{"compound": "NbTiMo4", "space_group": "Cmmm", "method": "r2SCAN+rVV10+SOC", "volume of the unit cell (Z = 2) [Å³]": 190.6}
{"compound": "Hg2SnSiAs4", "space_group": "I-4", "method": "r2SCAN+rVV10", "unit cell volume [Å³]": 414.6, "number of formula units Z": 2}
{"compound": "CdI2-type titanium(II) chloride", "method": "BEEF-vdW", "conventional cell volume [Å³]": 71.04, "number of atoms in the cell": 3}
{"compound": "AuBe5-type ZrNi5", "method": "vdW-DF-cx", "unit cell volume [Å³]": 290.6, "number of atoms in the cell": 24, "volume per atom [Å³]": 12.11}
{"compound": "MnAu5", "space_group": "P-62m", "method": "MACE-MPA-0 (machine-learned potential)", "volume of the conventional unit cell (Z = 1) [Å³]": 106.5}
{"compound": "Mo2CoNiSi8", "space_group": "P2/m", "method": "SCAN", "cell volume V [Å³]": 169.2, "number of atoms in the cell": 12}
{"compound": "Y2Ni2Al", "space_group": "Immm", "method": "PBEsol", "volume of the unit cell [Å³]": 181.9, "number of atoms in the cell": 10}
{"compound": "CsLa4Ni9ZnGe10", "space_group": "Cc", "method": "r2SCAN", "unit cell volume [Å³]": 1879, "number of formula units Z": 4}
{"compound": "GdRuPb", "space_group": "P-62m", "method": "r2SCAN", "unit cell volume (9 atoms) [Å³]": 199.6}
{"compound": "BiSbGa2Te6", "space_group": "Pm", "method": "PBE+D3(BJ)", "unit-cell volume (Z = 1) [Å³]": 321.1}
{"compound": "B27-titanium monoboride", "method": "SevenNet-0 (machine-learned potential)", "unit-cell volume [Å³]": 85.04, "number of atoms in the cell": 8, "volume per atom [Å³]": 10.63}
{"compound": "IrPdGe2", "space_group": "P21", "method": "PET-OMat-S (machine-learned potential)", "cell volume V (Z = 2) [Å³]": 123.9}
{"compound": "YInP2O8", "space_group": "I-4m2", "method": "LDA", "volume of the unit cell (24 atoms) [Å³]": 267.2}
{"compound": "Fe3Cu5", "space_group": "P2/m", "method": "MACE-MPA-0 (machine-learned potential)", "volume of the unit cell [Å³]": 96.50, "number of atoms in the cell": 8}
{"compound": "Ga5P3Sb2", "space_group": "I-4m2", "method": "r2SCAN+D4", "cell volume (20 atoms) [Å³]": 462.9}
{"compound": "IrSn2", "space_group": "Fm-3m", "method": "PBEsol", "unit cell volume [Å³]": 254.5, "number of atoms in the cell": 12, "volume per atom [Å³]": 21.21}
{"compound": "LiAgInGaS4", "space_group": "C2", "method": "PBEsol", "unit cell volume (Z = 2) [Å³]": 351.4}
{"compound": "caesium hafnium chloride (Cs2HfCl6)", "space_group": "Fm-3m", "method": "MACE-MPA-0 (machine-learned potential)", "conventional cell volume (Z = 4) [Å³]": 1256}
{"compound": "Ge4Si3C", "space_group": "Pm", "method": "PBE", "conventional cell volume (Z = 1) [Å³]": 153.2}
{"compound": "MgHgZn2Se4", "space_group": "I-4", "method": "HSE06", "unit-cell volume [Å³]": 406.2, "number of formula units Z": 2}
{"compound": "scandium orthotantalate (ScTaO4)", "space_group": "P-4m2", "method": "LDA", "unit cell volume (6 atoms) [Å³]": 60.87}
{"compound": "Na6FeBr6Cl2", "space_group": "Fm-3m", "method": "r2SCAN+U+rVV10", "volume of the conventional unit cell [Å³]": 1524, "number of formula units Z": 4}
{"compound": "SrCd2Si2", "space_group": "I4/mmm", "method": "r2SCAN", "unit-cell volume (Z = 2) [Å³]": 225.3}
{"compound": "LaAg2Al5", "space_group": "Immm", "method": "r2SCAN", "conventional cell volume (Z = 2) [Å³]": 312.6, "volume per atom [Å³]": 19.54}
{"compound": "Co3NiCu8", "space_group": "P-3m1", "method": "PET-OMat-S (machine-learned potential)", "volume of the unit cell (12 atoms) [Å³]": 137.3, "volume per atom [Å³]": 11.44}
{"compound": "Y2Pt3ZnAl4", "space_group": "P-4m2", "method": "r2SCAN", "volume of the unit cell [Å³]": 183.3, "number of atoms in the cell": 10}
{"compound": "Mn2Pd9I", "space_group": "P-4m2", "method": "r2SCAN", "volume of the unit cell [Å³]": 402.0, "number of formula units Z": 2}
{"compound": "Li3AgLu4Te8", "space_group": "P-3m1", "method": "PBEsol", "unit cell volume [Å³]": 422.4, "number of atoms in the cell": 16}
{"compound": "RaBaZnN2", "space_group": "P4/nmm", "method": "r2SCAN+rVV10", "unit-cell volume [Å³]": 230.5, "number of atoms in the cell": 10}
{"compound": "SnGeAs2Se2", "space_group": "Pnna", "method": "r2SCAN+D3(BJ)", "unit-cell volume [Å³]": 664.6, "number of atoms in the cell": 24, "volume per atom [Å³]": 27.69}
{"compound": "YGaCO", "space_group": "P63mc", "method": "PBEsol", "unit cell volume [Å³]": 107.6, "number of atoms in the cell": 8, "volume per atom [Å³]": 13.45}
{"compound": "YScAl2N4", "space_group": "R-3m", "method": "PBEsol", "cell volume (hexagonal axes, 24 atoms) [Å³]": 252.1}